{"formula": "V2CSb", "sg": "P63/mmc", "xc": "r2SCAN+SOC", "V orbital moment for magnetization along the c axis [Bohr magnetons]": -0.009, "μ_orb of V (spins ∥ a) [Bohr magnetons]": -0.008}
{"formula": "wolframite-type scandium tantalate", "case": "H_i center", "xc": "HSE06 hybrid DFT", "remark": "further charges may be stable", "ε(1+/1−) − Ev [eV]": 4.80, "Ec − ε(1+/1−) [eV]": 1.02}
{"formula": "Tb2CoGeO6", "sg": "No. 14", "case": "temperature: 300", "xc": "Boltzmann equation in r2SCAN+rVV10", "remark": "without scattering by spins", "average lattice thermal conductivity at 300 K (r2SCAN+rVV10) [W/mK]": 6.9, "κ_lat along the lowest-conductivity axis (T = 300 K, BTE, r²SCAN) [W/mK]": 6.44, "ratio of κL in the most conductive direction to that in the least conductive at 300 K (Boltzmann transport, r²SCAN)": 1.17}
{"formula": "NbCo", "sg": "No. 62", "case": "(010) face, t_film = 4.0 Å", "xc": "HSE06 hybrid DFT", "remark": "doubtful: it includes the strain energy of another functional's geometry", "surface energy per unit area [J m-2]": 2.59}